DFT results

At the r2SCAN+rVV10 level, Al1 Ba3 Br1 S4 (#62) shows a vibrational contribution to the entropy at 50 K of 49.5 J/(mol K), a vibrational contribution to the entropy at 100 K of 131.4 J/(mol K), a vibrational contribution to the entropy at 200 K of 250.2 J/(mol K), a vibrational contribution to the entropy at 298 K of 330.3 J/(mol K), a vibrational contribution to the entropy at 600 K of 480.6 J/(mol K) and a vibrational contribution to the entropy at 1000 K of 594.0 J/(mol K).
According to r2SCAN meta-GGA, Au1 Sn1 V2 (#139) has a distance to the convex hull of 0.0 meV atom⁻¹, a cohesive energy per atom of 4.19 eV/atom, an electronic density of states at the Fermi level N(EF) of 0.43 per eV per atom, a Sommerfeld constant without mass enhancement of 4.00 mJ/(mol K²), a theoretical density of 10.27 g/cm3 and a ΔEf with SOC of -0.200 eV/atom.
According to r2SCAN+U, Ca1 Co3 O12 Pd4 (#204) has a distance to the convex hull of 113 meV atom⁻¹, an electronic density of states at the Fermi level N(EF) of 0.37 per eV per atom, a Sommerfeld constant without mass enhancement of 17.4 mJ/(mol K²) and a theoretical density of 6.55 g/cm3.
At the r2SCAN meta-GGA level, Sc2MnB6 (Pbam) shows a distance to the convex hull of 0.0 meV atom⁻¹, a cohesive energy per atom of 6.18 eV/atom, an electronic density of states at the Fermi level N(EF) of 0.14 per eV per atom, a Sommerfeld constant without mass enhancement of 2.88 mJ/(mol K²) and a theoretical density of 4.24 g/cm3.
At the r2SCAN meta-GGA level, Hf4 N2 Si1 (#63) shows a distance to the convex hull of 85 meV atom⁻¹, a cohesive energy per atom of 7.02 eV/atom, an electronic density of states at the Fermi level N(EF) of 0.38 per eV per atom, a Sommerfeld constant without mass enhancement of 6.23 mJ/(mol K²), a theoretical density of 12.45 g/cm3 and a ΔEf with SOC of -1.355 eV/atom.
According to r2SCAN meta-GGA, Ir3 Nb2 Ru3 (#47) has a distance to the convex hull of 4 meV atom⁻¹, a cohesive energy per atom of 7.10 eV/atom, an electronic density of states at the Fermi level N(EF) of 0.80 per eV per atom, a Sommerfeld constant without mass enhancement of 15.20 mJ/(mol K²), a theoretical density of 15.1 g/cm3 and a ΔEf with SOC of -0.455 eV/atom.
At the r2SCAN meta-GGA level, O7 Pt2 Sc2 (#227) shows a vibrational contribution to the entropy at 50 K of 7 J/(mol K), a vibrational contribution to the entropy at 100 K of 36 J/(mol K), a vibrational contribution to the entropy at 200 K of 111 J/(mol K), a vibrational contribution to the entropy at 298 K of 182 J/(mol K), a vibrational contribution to the entropy at 600 K of 341 J/(mol K) and a vibrational contribution to the entropy at 1000 K of 473 J/(mol K).
According to r2SCAN meta-GGA, Pd5 Ti4 (#193) has a distance to the convex hull of 68 meV atom⁻¹, a cohesive energy per atom of 4.88 eV/atom, an electronic density of states at the Fermi level N(EF) of 0.84 per eV per atom, a Sommerfeld constant without mass enhancement of 17.91 mJ/(mol K²) and a theoretical density of 8.59 g/cm3.
At the r2SCAN meta-GGA level, HfFeSi (Pnma) shows an isochoric molar heat capacity at 50 K of 13.8 J/(mol K), an isochoric molar heat capacity at 100 K of 36.0 J/(mol K), an isochoric molar heat capacity at 200 K of 58.5 J/(mol K), an isochoric molar heat capacity at 298 K of 66.3 J/(mol K), an isochoric molar heat capacity at 600 K of 72.6 J/(mol K) and an isochoric molar heat capacity at 1000 K of 74.1 J/(mol K).
According to r2SCAN meta-GGA, Ca5 Pd2 Rh1 (#55) has a distance to the convex hull of 60 meV atom⁻¹, a cohesive energy per atom of 3.47 eV/atom, an electronic density of states at the Fermi level N(EF) of 0.48 per eV per atom, a Sommerfeld constant without mass enhancement of 9.12 mJ/(mol K²) and a theoretical density of 4.17 g/cm3.
Experiment gives CaF2 (Fm-3m) a linear thermal expansion coefficient of 18.7 10⁻⁶/K, a Grüneisen parameter of 1.68 (fluorite, thermal expansion data), a heat capacity of 66.9 J/(mol K) (fluorite, 298 K) and a standard entropy of 68.87 J/(mol K). According to PET-OMAD-S (machine-learned potential), α-CaF2 has a lowest zone-center optical phonon frequency (negative if imaginary) of 250.0 cm⁻¹, an average linear thermal expansion coefficient at 300 K of 19.35 ppm/°C, a heat-capacity-weighted average of the mode Grüneisen parameters at 300 K of 1.767, an isobaric heat capacity Cp at T = 300 K of 67.83 J/(mol K) and an entropy at 298.15 K of 69.48 J/(mol K).
According to r2SCAN meta-GGA, Fe3Sn2 (Pnma) has a distance to the convex hull of 89 meV atom⁻¹, a cohesive energy per atom of 4.01 eV/atom, an electronic density of states at the Fermi level N(EF) of 0.45 per eV per atom, a Sommerfeld constant without mass enhancement of 5.25 mJ/(mol K²), a theoretical density of 8.32 g/cm3 and a ΔEf with SOC of 0.090 eV/atom.
According to r2SCAN meta-GGA, As1 Te3 V3 (#176) has a vibrational contribution to the entropy at 50 K of 25.2 J/(mol K), a vibrational contribution to the entropy at 100 K of 81.2 J/(mol K), a vibrational contribution to the entropy at 200 K of 174.3 J/(mol K), a vibrational contribution to the entropy at 298 K of 238.0 J/(mol K), a vibrational contribution to the entropy at 600 K of 355.6 J/(mol K) and a vibrational contribution to the entropy at 1000 K of 444.5 J/(mol K).
At the r2SCAN meta-GGA level, L21 Ni2ZrGa shows a vibrational contribution to the entropy at 50 K of 18.4 J/(mol K), a vibrational contribution to the entropy at 100 K of 53.6 J/(mol K), a vibrational contribution to the entropy at 200 K of 109.6 J/(mol K), a vibrational contribution to the entropy at 298 K of 146.8 J/(mol K), a vibrational contribution to the entropy at 600 K of 214.8 J/(mol K) and a vibrational contribution to the entropy at 1000 K of 265.2 J/(mol K).
According to r2SCAN meta-GGA, In1 Zn2 (#227) has a distance to the convex hull of 104 meV atom⁻¹, a cohesive energy per atom of 1.68 eV/atom, an electronic density of states at the Fermi level N(EF) of 0.34 per eV per atom, a Sommerfeld constant without mass enhancement of 2.40 mJ/(mol K²) and a theoretical density of 7.53 g/cm3.
According to PBEsol+DMFT, Al3 Fe2 (#164) (with the lattice vectors of Fe2Ga3) has an electronic specific heat coefficient of 37.555 mJ/(mol K²).